Calculations on monolayer MoTe2 on Sc(0001) with r2SCAN+rVV10 yield an unrelaxed separation energy per unit area of 1.546 J m⁻², a height of the monolayer above the substrate surface of 2.574 angstrom, a work function Φ of the contact of 3.476 eV and a vacuum level shift on adding the 2D layer of 0.744 eV.
With r2SCAN+rVV10, we obtain for SnO monolayer supported on HfN(100) an unrelaxed separation energy per unit area of 1.09 J m⁻², a height of the monolayer above the substrate surface of 2.97 angstrom, a work function Φ of the contact of 2.25 eV and a vacuum level shift on adding the 2D layer of 1.30 eV.